crystal & space group & method & remark & ΔH$_{mix}$ relative to Pd$_{3}$CuZn$_{2}$ (P4/mmm) and Pd$_{3}$NiZn$_{2}$ (P4/mmm) [meV/atom] \\
\hline
Pd6CuNiZn4 & I4/mmm & OFR2 & doubtful: it includes the strain energy of another functional's geometry & 1.645 \\